First-principles data

r²SCAN gives intermetallic CaAgGa (No. 44) a ρ × λ (worst axis) of 34.2 ×10⁻¹⁶ Ω m².

r²SCAN gives Mn2FeSi (manganese iron silicide) (No. 139) a ρ × λ (worst axis) of 36.4 ×10⁻¹⁶ Ω m² and a transport spin polarization Pt of 8 %.